Calculated properties

r2SCAN with HSE06 band edges predicts that La on Ca's site in CaZr(SO4)3 in R3c (in the growth that favours it most) (remark: further charges may be stable) has a defect formation energy at the valence band maximum (q = +1) of -2.74 eV and a defect formation energy at the valence band maximum (q = 0) of 1.50 eV.
r2SCAN with HSE06 band edges gives a substitutional Ni atom in Ge-I (optimal growth conditions for forming the defect) (remark: further charges may be stable) a defect formation energy at the valence band maximum (q = 0) of 1.66 eV, a defect formation energy at the valence band maximum (q = -1) of 1.92 eV, a defect formation energy at the valence band maximum (q = -2) of 2.50 eV and a defect formation energy at the valence band maximum (q = -3) of 3.57 eV.
r2SCAN with HSE06 band edges predicts that a F-for-O substitution in orthorhombic Sn7TiO16 in Immm, orthorhombic (crystallographic site 8l, frac. coords. 0 0.19 0.12, growth regime where the defect forms most easily) (remark: further charges may be stable) has a defect formation energy at the valence band maximum (q = +1) of -2.65 eV and a defect formation energy at the valence band maximum (q = 0) of 0.10 eV.
r2SCAN with HSE06 band edges predicts that a La-for-Sr substitution in orthorhombic CuLuSrS3 in Cmcm, orthorhombic (optimal growth conditions for forming the defect) has a defect formation energy at the valence band maximum (q = +1) of -1.06 eV and a defect formation energy at the valence band maximum (q = 0) of 1.17 eV.
r2SCAN with HSE06 band edges gives an In-for-Cd substitution in orthorhombic CdMg2S3 in Fdd2, orthorhombic (optimal growth conditions for forming the defect) (remark: further charges may be stable) a defect formation energy at the valence band maximum (q = +1) of -2.14 eV and a defect formation energy at the valence band maximum (q = -1) of 4.50 eV.
r2SCAN with HSE06 band edges gives the Bi vacancy in triclinic TaBi3O7 in P-1, triclinic (Wyckoff 2i, x = 0.27, y = 0.54, z = 0.87, growth conditions giving the defect its lowest formation energy) a defect formation energy at the valence band maximum (q = +2) of 2.08 eV, a defect formation energy at the valence band maximum (q = +1) of 2.69 eV and a defect formation energy at the valence band maximum (q = -3) of 5.84 eV.
r2SCAN with HSE06 band edges predicts that a Co-for-Ga substitution in ZB GaAs (optimal growth conditions for forming the defect) (remark: further charges may be stable) has a defect formation energy at the valence band maximum (q = 0) of 1.27 eV, a defect formation energy at the valence band maximum (q = -1) of 1.45 eV and a defect formation energy at the valence band maximum (q = -2) of 2.97 eV.
r2SCAN with HSE06 band edges predicts that the Y vacancy in orthorhombic AgYSe2 in P212121, orthorhombic (optimal growth conditions for forming the defect) has a defect formation energy at the valence band maximum (q = +3) of 2.47 eV, a defect formation energy at the valence band maximum (q = +2) of 2.41 eV, a defect formation energy at the valence band maximum (q = +1) of 2.37 eV, a defect formation energy at the valence band maximum (q = -1) of 2.73 eV and a defect formation energy at the valence band maximum (q = -2) of 2.79 eV.
r2SCAN with HSE06 band edges predicts that an Al-for-Mg substitution in orthorhombic ZnCd2MgO4 in Imma, orthorhombic (optimal growth conditions for forming the defect) (remark: further charges may be stable) has a defect formation energy at the valence band maximum (q = +1) of -1.42 eV and a defect formation energy at the valence band maximum (q = 0) of 0.49 eV.
r2SCAN with HSE06 band edges predicts that a Ti interstitial in monoclinic SnTiO4 in Cm, monoclinic (optimal growth conditions for forming the defect) (remark: further charges may be stable) has a defect formation energy at the valence band maximum (q = +4) of -8.30 eV and a defect formation energy at the valence band maximum (q = +3) of -5.57 eV.
r2SCAN with HSE06 band edges predicts that a P-for-S substitution in monoclinic Cu4Na2S3 in C2/m, monoclinic (Wyckoff 4i, x = 0.03, y = 0, z = 0.77, growth conditions giving the defect its lowest formation energy) has a defect formation energy at the valence band maximum (q = 0) of 0.62 eV and a defect formation energy at the valence band maximum (q = -1) of 0.82 eV.
r2SCAN with HSE06 band edges gives the Mg vacancy in tetragonal MoMgSr2O6 (optimal growth conditions for forming the defect) (remark: further charges may be stable) a defect formation energy at the valence band maximum (q = 0) of 4.12 eV and a defect formation energy at the valence band maximum (q = -2) of 6.03 eV.
r2SCAN with HSE06 band edges predicts that Mg on Cu's site in Cu2BeSnS4 in I-42m (in the growth that favours it most) (remark: further charges may be stable) has a defect formation energy at the valence band maximum (q = +1) of 0.07 eV and a defect formation energy at the valence band maximum (q = 0) of 1.20 eV.
r2SCAN+rVV10 with HSE06 band edges predicts that Sm on Na's site in RbNaS in P4/nmm (in the growth that favours it most) (remark: further charges may be stable) has a defect formation energy at the valence band maximum (q = +2) of -3.60 eV.
r2SCAN+rVV10 with HSE06 band edges predicts that the Zr vacancy in hexagonal ZrS2 in P63mc, hexagonal (optimal growth conditions for forming the defect) has a defect formation energy at the valence band maximum (q = -4) of 8.73 eV.
r2SCAN with HSE06 band edges predicts that La on Pd's site in La2Pd2O5 in P42/m (in the growth that favours it most) (remark: further charges may be stable) has a defect formation energy at the valence band maximum (q = +1) of 0.73 eV and a defect formation energy at the valence band maximum (q = 0) of 2.82 eV.
r2SCAN+rVV10 with HSE06 band edges gives a Pt-for-W substitution in 2H-WSe2 (optimal growth conditions for forming the defect) a defect formation energy at the valence band maximum (q = +2) of 3.35 eV, a defect formation energy at the valence band maximum (q = +1) of 2.82 eV, a defect formation energy at the valence band maximum (q = 0) of 3.04 eV, a defect formation energy at the valence band maximum (q = -1) of 3.84 eV, a defect formation energy at the valence band maximum (q = -2) of 5.22 eV and a defect formation energy at the valence band maximum (q = -3) of 7.34 eV.
r2SCAN+rVV10 with HSE06 band edges gives a C-for-Sb substitution in orthorhombic In2AgSbTe2 in Cmc21, orthorhombic (optimal growth conditions for forming the defect) a defect formation energy at the valence band maximum (q = +1) of 3.88 eV, a defect formation energy at the valence band maximum (q = 0) of 3.37 eV and a defect formation energy at the valence band maximum (q = -1) of 3.57 eV.
r2SCAN with HSE06 band edges gives a Si-for-As substitution in monoclinic HfAs2O7 in P21/c, monoclinic (Wyckoff position 4e (0.28, 0.69, 0.57), at the chemical potential limit most favorable to the defect) (remark: further charges may be stable) a defect formation energy at the valence band maximum (q = +1) of 2.23 eV, a defect formation energy at the valence band maximum (q = 0) of 1.82 eV and a defect formation energy at the valence band maximum (q = -1) of 3.82 eV.
r2SCAN with HSE06 band edges predicts that a Cu-for-C substitution in 4H-SiC in P63mc, hexagonal (2a site at x = 0, y = 0, z = 0.19, growth conditions giving the lowest defect formation energy) (remark: further charges may be stable) has a defect formation energy at the valence band maximum (q = +3) of 1.67 eV, a defect formation energy at the valence band maximum (q = +2) of 2.90 eV, a defect formation energy at the valence band maximum (q = +1) of 4.26 eV, a defect formation energy at the valence band maximum (q = -1) of 8.82 eV, a defect formation energy at the valence band maximum (q = -2) of 11.91 eV and a defect formation energy at the valence band maximum (q = -3) of 15.76 eV.
r2SCAN+rVV10 with HSE06 band edges predicts that S on Se's site in Ba4SeS3 in Cmmm (in the growth that favours it most) (remark: Its formation energy is below zero at every Fermi level, so either the crystal takes up this defect in bulk, or a competing phase that would limit it isn't listed) has a defect formation energy at the valence band maximum (q = +2) of 0.32 eV, a defect formation energy at the valence band maximum (q = +1) of -0.32 eV and a defect formation energy at the valence band maximum (q = 0) of -0.22 eV.
r2SCAN with HSE06 band edges gives a Li-for-Be substitution in tetragonal BeHgS2 in I-42d, tetragonal (optimal growth conditions for forming the defect) (remark: further charges may be stable) a defect formation energy at the valence band maximum (q = +3) of 0.10 eV, a defect formation energy at the valence band maximum (q = +2) of 1.13 eV, a defect formation energy at the valence band maximum (q = +1) of 0.84 eV and a defect formation energy at the valence band maximum (q = -1) of 1.49 eV.
r2SCAN with HSE06 band edges predicts that an interstitial H atom in petedunnite (ZnCaSi2O6) in C2/c, monoclinic (optimal growth conditions for forming the defect) has a defect formation energy at the valence band maximum (q = +1) of -1.87 eV and a defect formation energy at the valence band maximum (q = -1) of 6.95 eV.
r2SCAN with HSE06 band edges predicts that the Ag vacancy in tetragonal AgSrSF in P4/nmm, tetragonal (optimal growth conditions for forming the defect) (remark: The perfect crystal gains by a distortion that a defect or a carrier set off in another calculation, so it is probably unstable at 0 K, and these numbers are for the undistorted form) has a defect formation energy at the valence band maximum (q = 0) of 0.90 eV and a defect formation energy at the valence band maximum (q = -1) of 0.95 eV.